Li2TaNbS4 (P-6m2, no. 187)
functional: r2SCAN shifted to the HSE06 gap
calculated energy difference ΔE (absorption onset minus band gap): 0.75 eV
direct optical absorption onset E_onset at 10 μm⁻¹: 2.04 eV
absorption coefficient at 589 nm from direct transitions: 16 per μm
limiting efficiency of a 0.5-micrometre-thick solar cell based on the direct absorption spectrum: 13.2 %

Ca4Ce3NpN8 (R-3m, no. 166)
functional: r2SCAN shifted to the HSE06 gap
calculated energy difference ΔE (absorption onset minus band gap): 0.07 eV
direct optical absorption onset E_onset at 10 μm⁻¹: 1.98 eV
absorption coefficient at 589 nm from direct transitions: 14 per μm
limiting efficiency of a 0.5-micrometre-thick solar cell based on the direct absorption spectrum: 25.6 %

BaEu2V2O8 (R-3m, no. 166)
functional: r2SCAN shifted to the HSE06 gap
calculated energy difference ΔE (absorption onset minus band gap): 0.05 eV
direct optical absorption onset E_onset at 10 μm⁻¹: 1.99 eV
absorption coefficient at 589 nm from direct transitions: 26 per μm
limiting efficiency of a 0.5-micrometre-thick solar cell based on the direct absorption spectrum: 21.8 %

K4TlLa3S8 (R-3m, no. 166)
functional: r2SCAN+rVV10 shifted to the HSE06 gap
calculated energy difference ΔE (absorption onset minus band gap): 0.10 eV
direct optical absorption onset E_onset at 10 μm⁻¹: 2.47 eV
absorption coefficient at 589 nm from direct transitions: 6.2 per μm
limiting efficiency of a 0.5-micrometre-thick solar cell based on the direct absorption spectrum: 29.2 %